When Al2Ga7Mg2 (P-1) is calculated with DFT (r2SCAN), the interband contribution to ε2 at 0.5 eV is 156, the interband contribution to ε2 at 0.75 eV is 105, the interband contribution to ε2 at 1 eV is 87, the interband contribution to ε2 at 1.25 eV is 72, the interband contribution to ε2 at 1.5 eV is 53 and the interband contribution to ε2 at 2 eV is 36.